DFT results

PBEsol gives BaAgTeF (P4/nmm) a unit cell volume (Z = 2) of 190.5 Å³ and a volume per atom of 23.81 Å³.

PBEsol predicts that AgPt2Pd2Sr (Imm2, orthorhombic) has a cell volume V of 215.5 Å³ and a number of formula units Z of 2.

PBE gives HgCdSTe (P3m1, trigonal) a unit cell volume (4 atoms) of 126.1 Å³ and a volume per atom of 31.52 Å³.

PET-OMat-S (machine-learned potential) predicts that TaHfN2 (P-6m2, hexagonal) has a volume of the conventional unit cell of 44.55 Å³ and a number of atoms in the cell of 4.